r2SCAN run on alpha-NaTiO(PO4) finished: shear modulus of elasticity = 58.5 GPa, modulus of elasticity in tension = 146 GPa, Poisson ratio = 0.25, theoretical density = 3.35 g/cc, bulk modulus B = 91.5 GPa, A^U = 0.78
r2SCAN run on CaYIn4 (Pmmm) finished: shear modulus of elasticity = 29.9 GPa, modulus of elasticity in tension = 75.6 GPa, Poisson ratio = 0.26, theoretical density = 6.29 g/cc, bulk modulus B = 52.2 GPa, A^U = 0.43
r2SCAN+U run on MgFeF4 (Cmmm) finished: shear modulus of elasticity = 38.9 GPa, modulus of elasticity in tension = 104 GPa, Poisson ratio = 0.34, theoretical density = 3.73 g/cc, bulk modulus B = 108 GPa, A^U = 2.1
r2SCAN run on CaZn2Ga2 (I4/mmm) finished: shear modulus of elasticity = 32.5 GPa, modulus of elasticity in tension = 83.5 GPa, Poisson ratio = 0.28, theoretical density = 5.48 g/cc, bulk modulus B = 63.2 GPa, A^U = 0.45
r2SCAN run on Ag4GaAl7 (P-3m1) finished: shear modulus of elasticity = 30.9 GPa, modulus of elasticity in tension = 83.7 GPa, Poisson ratio = 0.35, theoretical density = 5.81 g/cc, bulk modulus B = 94.6 GPa, A^U = 0.99
r2SCAN run on Sc5Ga2O2 (Imma) finished: shear modulus of elasticity = 47 GPa, modulus of elasticity in tension = 121 GPa
r2SCAN run on HoFe2B2 (I4/mmm) finished: shear modulus of elasticity = 96.3 GPa, modulus of elasticity in tension = 237 GPa, Poisson ratio = 0.23, theoretical density = 8.57 g/cc, bulk modulus B = 131 GPa, A^U = 2.5
r2SCAN run on Cu2InF6 (Pnnm) finished: shear modulus of elasticity = 16.7 GPa, modulus of elasticity in tension = 43.6 GPa, Poisson ratio = 0.31, theoretical density = 4.80 g/cc, bulk modulus B = 29.2 GPa, A^U = 1.8
r2SCAN run on Pt2Al3 (P-3m1) finished: shear modulus of elasticity = 85 GPa, modulus of elasticity in tension = 219 GPa
r2SCAN run on RbYO2 (R-3m) finished: shear modulus of elasticity = 52 GPa, modulus of elasticity in tension = 130 GPa
r2SCAN run on Mg2Ti5C3 (R-3m) finished: shear modulus of elasticity = 60 GPa, modulus of elasticity in tension = 153 GPa
r2SCAN run on Cs2PbW3O12 (P-3c1) finished: shear modulus of elasticity = 6 GPa, modulus of elasticity in tension = 15 GPa
r2SCAN+rVV10 run on K2CeSc2Se6 (C2/m) finished: shear modulus of elasticity = 20.3 GPa, modulus of elasticity in tension = 51.0 GPa, Poisson ratio = 0.25, theoretical density = 4.07 g/cc, bulk modulus B = 33.6 GPa, A^U = 0.82
r2SCAN run on Rb3KLi2Fe2F12 (R3m) finished: shear modulus of elasticity = 25 GPa, modulus of elasticity in tension = 64 GPa
r2SCAN run on Cr3SnN (P-4m2) finished: shear modulus of elasticity = 45.4 GPa, modulus of elasticity in tension = 120 GPa, Poisson ratio = 0.33, theoretical density = 6.92 g/cc, bulk modulus B = 116 GPa, A^U = 0.60
r2SCAN run on BaMnAsF (P4/nmm) finished: shear modulus of elasticity = 32.1 GPa, modulus of elasticity in tension = 80.3 GPa, Poisson ratio = 0.25, theoretical density = 5.44 g/cc, bulk modulus B = 53.2 GPa, A^U = 0.35
r2SCAN+U run on SrNiRuO6 (C2) finished: shear modulus of elasticity = 39.4 GPa, modulus of elasticity in tension = 105 GPa, Poisson ratio = 0.34, theoretical density = 4.90 g/cc, bulk modulus B = 100 GPa, A^U = 2.1
r2SCAN run on YNi3AuB (P6/mmm) finished: shear modulus of elasticity = 61.5 GPa, modulus of elasticity in tension = 164 GPa, Poisson ratio = 0.33, theoretical density = 9.71 g/cc, bulk modulus B = 163 GPa, A^U = 0.66
r2SCAN run on SnSb2Te4 (R-3m) finished: shear modulus of elasticity = 17 GPa, modulus of elasticity in tension = 41 GPa
r2SCAN+U run on CuSiO3 (C2/c) finished: shear modulus of elasticity = 70 GPa, modulus of elasticity in tension = 185 GPa
r2SCAN run on Pd4AuIn (C2/m) finished: shear modulus of elasticity = 45.1 GPa, modulus of elasticity in tension = 124 GPa, Poisson ratio = 0.37, theoretical density = 12.7 g/cc, bulk modulus B = 163 GPa, A^U = 1.1
r2SCAN run on La2InN3 (C2/c) finished: shear modulus of elasticity = 47.6 GPa, modulus of elasticity in tension = 122 GPa, Poisson ratio = 0.29, theoretical density = 6.92 g/cc, bulk modulus B = 91.6 GPa, A^U = 0.82
r2SCAN run on CaMg6Zn6 (P6/mmm) finished: shear modulus of elasticity = 35.4 GPa, modulus of elasticity in tension = 87.5 GPa, Poisson ratio = 0.24, theoretical density = 3.97 g/cc, bulk modulus B = 55.0 GPa, A^U = 0.10
r2SCAN run on Ag3Zn2F7 (I4/mmm) finished: shear modulus of elasticity = 17.2 GPa, modulus of elasticity in tension = 48.4 GPa, Poisson ratio = 0.41, theoretical density = 6.15 g/cc, bulk modulus B = 86.2 GPa, A^U = 2.2